DFT results

Y4As3 [R-3m] by r2SCAN+rVV10 → Y 4d partial density of states at the Fermi level per eV per Y atom 0.58, As 4s partial density of states at the Fermi level per eV per As atom 0.002, As 4p partial density of states at the Fermi level per eV per As atom 0.044
tetragonal BaNiRhSb2 [I-4m2] by DFT (r2SCAN) → Ba 5d partial density of states at the Fermi level per eV per Ba atom 0.62, Ni 3d partial density of states at the Fermi level per eV per Ni atom 0.96, Rh 4d partial density of states at the Fermi level per eV per Rh atom 0.88, Sb 5s partial density of states at the Fermi level per eV per Sb atom 0.047, Sb 5p partial density of states at the Fermi level per eV per Sb atom 0.48
tetragonal Ba5Ca2Nb3O15 [I4/m] by DFT (r2SCAN) → Ba 5d partial density of states at the Fermi level per eV per Ba atom 0.033, Ca 3d partial density of states at the Fermi level per eV per Ca atom 0.017, Nb 4d partial density of states at the Fermi level per eV per Nb atom 0.005, O 2p partial density of states at the Fermi level per eV per O atom 0.47
tetragonal Mg4NiCu [P4/mcc] by DFT (r2SCAN) → Ni 3d partial density of states at the Fermi level per eV per Ni atom 0.43, Cu 3d partial density of states at the Fermi level per eV per Cu atom 0.059
ZrTaMn2Ir2Al2 [P-4m2] by DFT (r2SCAN) → Zr 4d partial density of states at the Fermi level per eV per Zr atom 0.37, Ta 5d partial density of states at the Fermi level per eV per Ta atom 0.60, Mn 3d partial density of states at the Fermi level per eV per Mn atom 1.04, Ir 5d partial density of states at the Fermi level per eV per Ir atom 0.30, Al 3p partial density of states at the Fermi level per eV per Al atom 0.11
La3Ni8Rh [R-3m] by DFT (r2SCAN) → La 5d partial density of states at the Fermi level per eV per La atom 0.30, La 4f partial density of states at the Fermi level per eV per La atom 0.039, Ni 3d partial density of states at the Fermi level per eV per Ni atom 0.56, Rh 4d partial density of states at the Fermi level per eV per Rh atom 0.32
Ba2Sr3In5Sn [P-6m2] by DFT (r2SCAN) → Ba 5d partial density of states at the Fermi level per eV per Ba atom 0.20, Sr 4d partial density of states at the Fermi level per eV per Sr atom 0.31, In 5s partial density of states at the Fermi level per eV per In atom 0.019, In 5p partial density of states at the Fermi level per eV per In atom 0.29, Sn 5s partial density of states at the Fermi level per eV per Sn atom 0.008, Sn 5p partial density of states at the Fermi level per eV per Sn atom 0.31
hexagonal SrCa5Mg3 [P6_3/mcm] by DFT (r2SCAN) → Sr 4d partial density of states at the Fermi level per eV per Sr atom 1.07, Ca 3d partial density of states at the Fermi level per eV per Ca atom 0.79
hexagonal Hf3Ni2CuAl3 [P-62m] by DFT (r2SCAN) → Hf 5d partial density of states at the Fermi level per eV per Hf atom 0.55, Ni 3d partial density of states at the Fermi level per eV per Ni atom 0.33, Cu 3d partial density of states at the Fermi level per eV per Cu atom 0.059, Al 3p partial density of states at the Fermi level per eV per Al atom 0.19
LaY3Se4 [P63/mmc] by r2SCAN+rVV10 → La 5d partial density of states at the Fermi level per eV per La atom 0.77, La 4f partial density of states at the Fermi level per eV per La atom 0.19, Y 4d partial density of states at the Fermi level per eV per Y atom 0.79, Se 4p partial density of states at the Fermi level per eV per Se atom 0.073
monoclinic CuAl2CrTi2S8 [Cm] by DFT (r2SCAN) → Cu 3d partial density of states at the Fermi level per eV per Cu atom 0.013, Al 3p partial density of states at the Fermi level per eV per Al atom 0.006, Cr 3d partial density of states at the Fermi level per eV per Cr atom 0.098, Ti 3d partial density of states at the Fermi level per eV per Ti atom 0.28, S 3p partial density of states at the Fermi level per eV per S atom 0.010
monoclinic Hf2Fe2Si2C [C2/m] by DFT (r2SCAN) → Hf 5d partial density of states at the Fermi level per eV per Hf atom 0.43, Fe 3d partial density of states at the Fermi level per eV per Fe atom 0.60, Si 3p partial density of states at the Fermi level per eV per Si atom 0.090, C 2p partial density of states at the Fermi level per eV per C atom 0.067